- Co2(CO3)Cl2 (P21/m, monoclinic): r2SCAN+U+rVV10 energy above the convex hull 163 meV atom⁻¹, calculated density 3.57 g cm⁻³